Within PET-OMAD-S (machine-learned potential), InBN₂ (P4̄m2) is found to have a C44 of 127.2 GPa, a VRH Poisson's ratio of 0.268, a polycrystalline longitudinal elastic wave velocity vl of 7.588 km s⁻¹, a S-wave velocity of the polycrystalline material of 4.272 km s⁻¹ and an elastic Debye temperature θD of 658.3 K.